MgZrSb (#129) by DFT (r2SCAN) -> optical reflectivity R at 450 nm 51 %, optical reflectivity R at 550 nm 46 %, optical reflectivity R at 633 nm 44 %, optical reflectivity R at 650 nm 44 %